First-principles data

formula & symmetry & method & result \\
\hline
CdGeCO & P3m1 & r2SCAN meta-GGA & unit cell volume (4 atoms) 61.07 Å³ \\
Mo₃W & Immm & EAM (force field) & unit cell volume 126.1 Å³; number of formula units Z 2; volume per atom 15.76 Å³ \\
CdSrBa₂Te₄ & P2/m & DFT-LDA & unit cell volume 285.0 Å³; number of atoms in the cell 8 \\
PbTiO3 & R-3 & r²SCAN+U+rVV10 & unit cell volume (hexagonal axes) 457.8 Å³; number of formula units Z 6; volume per atom 15.26 Å³ \\
Y₂AsO & Pmmn & r2SCAN meta-GGA & unit cell volume (Z = 2) 167.8 Å³ \\
Cu₂ScLaCa₂Se₆ & Pm & r2SCAN meta-GGA & unit cell volume 290.2 Å³; number of atoms in the cell 12 \\
In₂Ni₂Sr & I4/mmm & HSE06 hybrid DFT & unit cell volume (10 atoms) 210.0 Å³ \\
Sn₃Ge₂Te₁₀ & P-3m1 & rVV10 & unit cell volume 472.7 Å³; number of formula units Z 1; volume per atom 31.52 Å³ \\
Ni₂Pt₂GeSi & P4mm & r2SCAN meta-GGA & unit cell volume 78.66 Å³; number of formula units Z 1; volume per atom 13.11 Å³ \\
Rh2SiAs & Pmc21 & HSE12 & unit cell volume (Z = 2) 114.8 Å³; volume per atom 14.35 Å³ \\
ZrMgSe₃ & P2₁/m & r²SCAN+rVV10 & unit cell volume (Z = 16) 1915 Å³ \\
C54 TiSi₂ & - & DFT (PBE) & unit cell volume (Z = 8) 341.7 Å³ \\
Sn₂Ge₂Se₃Te & Pm & rev-vdW-DF2 & unit cell volume 214.2 Å³; number of formula units Z 1 \\
Ni2Np3B2N3 & I4/mmm & r2SCAN meta-GGA & unit cell volume (Z = 2) 247.4 Å³ \\
Au₃LaC₃ & P3m1 & r2SCAN meta-GGA & unit cell volume (56 atoms) 1001 Å³ \\
Cs5Ag2F8 & Immm & DFT (PBE) & unit cell volume 860.7 Å³; number of atoms in the cell 30; volume per atom 28.69 Å³ \\
Co₂CaPAs & I4mm & DFT (PBEsol) & unit cell volume (10 atoms) 147.0 Å³; volume per atom 14.70 Å³ \\
TiCaO₃ & Imma & SevenNet-0 (machine-learned potential) & unit cell volume (Z = 4) 230.3 Å³ \\
Ga₁₂RuFe₃ & Amm2 & HSE06 hybrid DFT & unit cell volume (Z = 2) 511.3 Å³ \\
Rh₄LaAs₁₂ & Im-3 & r2SCAN meta-GGA & unit cell volume 637.8 Å³; number of formula units Z 2 \\
Sb2SeI & P-3m1 & rev-vdW-DF2 & unit cell volume 265.0 Å³; number of atoms in the cell 8; volume per atom 33.13 Å³ \\
CoCuO₂ & P6₃/mmc & r²SCAN+U+rVV10 & unit cell volume 77.76 Å³; number of atoms in the cell 8 \\
Ru₂CaGeAs & I4mm & r²SCAN+rVV10 & unit cell volume 177.8 Å³; number of atoms in the cell 10 \\
m-HfO₂ & - & DFT (PBEsol) & unit cell volume (Z = 4) 135.4 Å³; volume per atom 11.28 Å³ \\